First-principles data

Q: What does GW (G₀W₀@r2SCAN) give for ScLiF4 [#88] (start: r²SCAN)?
A: The computed bandgap energy is 11.24 eV.

Task: estimate the r2SCAN result for Na2W5O15 [I4mm] (no spin).
Answer: calculated density 6.91 g/cm³, cohesive energy of the solid 6.09 eV per atom and Fermi-level density of states 0.106 per eV per atom

Task: estimate the r2SCAN result for GdTaC2 [R-3m].
Answer: calculated density 11.24 g/cm³, E_compound − E_competing phases -13 meV atom⁻¹, cohesive energy of the solid 7.34 eV per atom and Fermi-level density of states 0.15 per eV per atom

Q: What does PBEsol give for rorisite (CaFCl) [P4/nmm] (at 4 GPa) (remark: without LO-TO splitting)?
A: The highest phonon wavenumber at q = 0 (without LO–TO splitting) is 360 1/cm.

Task: estimate the r2SCAN+U result for NiCaF5 [#12].
Answer: net spin moment 0.00 μ_B/atom

Task: estimate the PBEsol result for GaBNP [P3m1] (-3% biaxial strain in the (0001) plane).
Answer: elastic stiffness constant C13 67.27 GPa, elastic stiffness constant C33 487.9 GPa, elastic stiffness constant C44 85.14 GPa, strain energy 30.16 meV atom⁻¹, average in-plane stress (σxx + σyy)/2 (tensile > 0) -14.33 GPa and VRH Poisson's ratio 0.242

Task: estimate the Band-to-band tunnelling model with HSE06 gap and PBE momentum matrix elements result for 20 µm of 3C-AlGaN2, doped to 4e15 cm⁻³.
Answer: tunneling current density at breakdown (log10) -18.3 A/cm²

Task: estimate the r2SCAN result for Ru3Mg4B5 [#5].
Answer: calculated density 5.14 g/cm³, cohesive energy of the solid 4.74 eV per atom and Fermi-level density of states 0.279 per eV per atom

Q: What does r2SCAN give for CrCuSr2O3S [#129]?
A: The formation enthalpy is -2.29 eV per atom.

Q: What does rev-vdW-DF2 give for InCsTeCl6 [#216]?
A: The volume per atom is 29.9 A^3/atom.

Q: What does PBE give for CuMnB2O8 [C2]?
A: The volume per atom is 16.7 A^3/atom.

Task: estimate the PBE result for Zn3STe2 [#119].
Answer: electron effective mass m* 0.10 m_e